Computed values

EAM (force field) predicts that PtCu2Al4 [#12] (remark: doubtful: it relaxed to a cell whose proportions differ from the given one's by over 8%) has a volume of the unit cell (Z = 2) of 205.8 Å³. DFT-PBE gives PdNiBi2 [#38] a conventional cell volume of 165.5 Å³ and a number of atoms in the cell of 8.